DFT results

Within SevenNet-0+D3(BJ) (machine-learned potential), As1 Ga1 In2 Sb2 [P3m1] (-1.5% biaxial strain in the (0001) plane) is found to have a lowest optical-branch frequency at the BZ center (negative for an imaginary mode) of 19.53 cm-1.

Ge1 Si3 [P3m1] was studied in GFN1-xTB (tight binding), where its lowest optical-branch frequency at the BZ center (negative for an imaginary mode) equals 44.47 cm-1.